DFT-r2SCAN gives Ga5RhZr3 in P-62m a Re εr at 633 nm wavelength of 12 and an optical dielectric constant (imaginary part, 633 nm) of 24.
DFT-r2SCAN gives AgTiZr2C in P4/mmm a Re εr at 633 nm wavelength of 8.0 and an optical dielectric constant (imaginary part, 633 nm) of 16.